We ran r2SCAN on LuZrGe4 (space group Amm2) and found that its occupation n_4s per Ge atom is 1.4, its band center ε_4s − E_F of occupied Ge states is -8.59 eV, its occupation n_4p per Ge atom is 2.7 and its band center ε_4p − E_F of occupied Ge states is -3.20 eV.

When holes in BaAgSF (space group P4/nmm) is calculated with r²SCAN + SOC, the Seebeck coefficient at 900 K and a carrier concentration of 1e+18 cm⁻³ is 728 μV/K, the Seebeck coefficient at 900 K and a carrier concentration of 1e+19 cm⁻³ is 530 μV/K, the Seebeck coefficient at 900 K and a carrier concentration of 1e+20 cm⁻³ is 331 μV/K and the Seebeck coefficient at 900 K and a carrier concentration of 1e+21 cm⁻³ is 136 μV/K.

When the (103) face of MgAl₂ (space group I4₁/amd) (MgAl₂ termination above MgAl₂, pattern: 2 of 2 that end so) is calculated with r2SCAN, the surface formation energy is 1.01 J/m^2.

When Ca₅Mg₂Ga₂ (space group Cmce) is calculated with r2SCAN, the 3d-projected local density of states at the Fermi level per eV per calcium atom is 0.70, the 4s-projected local density of states at the Fermi level per eV per gallium atom is 0.016 and the 4p-projected local density of states at the Fermi level per eV per gallium atom is 0.77.

We ran r²SCAN + SOC on valence-band holes in Ba₆HfO₈ (space group Fm3̄m) and found that its (PF/τ)_max (300 K) is 27 ×10¹⁰ W/(m K² s), its (PF/τ)_max (600 K) is 43 ×10¹⁰ W/(m K² s) and its (PF/τ)_max (900 K) is 48 ×10¹⁰ W/(m K² s).

We ran r²SCAN with hybrid band edges on amorphous Sr0.6La0.4O0.87N0.22 on GaN (remark: a learned potential made the glass) and found that its valence band lineup (semiconductor measured from the insulator) is -0.86 eV.

When Sc₆MoBi₂ (space group P6̄2m) is calculated with r2SCAN, the average QTAIM atomic volume of Sc is 14.0 Å³, the average QTAIM atomic volume of Mo is 45.6 Å³ and the average QTAIM atomic volume of Bi is 41.8 Å³.

When CrCoAs₂ (space group Pmn2₁) is calculated with r2SCAN, the magnetic moment per atom is 0.84 μ_B/atom.

We ran r²SCAN+U on Gd4Mo4O11 (space group Pbam) and found that its effective mass of electrons along the crystallographic c axis is 1.4 m_0.

We ran r²SCAN+D3(BJ) on Sn₂PtS₄Se₂ (space group P3m1) and found that its heat of formation is -0.52 eV/atom.

When CaSn₂Sb₂ (space group R3̄m) is calculated with r²SCAN+rVV10, the optical reflectivity R at 450 nm is 62 %, the optical reflectivity R at 550 nm is 55 %, the optical reflectivity R at 633 nm is 52 % and the optical reflectivity R at 650 nm is 52 %.

When ZnV₃O₇ (space group Pnma) is calculated with r2SCAN, the largest local moment is 0.72 μ_B, the μ_0M is 0.26 T and the energy by which FM order is favored over the best competing order is 1 meV per magnetic atom.